Simulation summary

Task: estimate the r2SCAN result for Ga₄Al₂As₃P₃ in C2.
Answer: ε∞ (isotropic average) 9.418 and zero-frequency electronic refractive index (directional average) 3.069

Q: What does EV93 give for SbInSe3 in R3c (remark: doubtful)?
A: The ε∞ (isotropic average) is 14.19 and the zero-frequency electronic refractive index (directional average) is 3.768.

Q: What does r2SCAN give for Na3AlP2 in Ibam?
A: The ε∞ (isotropic average) is 5.687 and the zero-frequency electronic refractive index (directional average) is 2.385.

Q: What does r2SCAN give for BaCaTi₂O₆ (barium calcium titanium oxide) in R3?
A: The ε∞ (isotropic average) is 4.481, the zero-frequency electronic refractive index (directional average) is 2.117 and the Δn (ne − no) is -0.210.

Task: estimate the PBEsol result for CuZnAlSe₃ (copper zinc aluminum selenide) in Cm (remark: doubtful).
Answer: ε∞ (isotropic average) 8.343 and zero-frequency electronic refractive index (directional average) 2.889

Q: What does r²SCAN+D3(BJ)-ATM give for YLuSi₂O₇ in C2?
A: The ε∞ (isotropic average) is 3.086 and the zero-frequency electronic refractive index (directional average) is 1.757.

Task: estimate the PBEsol result for Ga₄AlAs₂N₃ in P1 (remark: doubtful).
Answer: ε∞ (isotropic average) 9.827 and zero-frequency electronic refractive index (directional average) 3.135

Task: estimate the PBEsol result for KBe₄As₃ (potassium beryllium arsenide) in P4/mmm (remark: doubtful).
Answer: ε∞ (isotropic average) 9.052, average κL at room temperature 5.708 W/(m·K), κL perpendicular to c at room temperature 7.785 W/(m·K), c-axis component of the lattice thermal conductivity tensor at room temperature 1.556 W/(m·K), Tr(κL)/3 at room temperature with zero isotopic mass variance 5.732 W/(m·K) and zero-frequency electronic refractive index (directional average) 3.009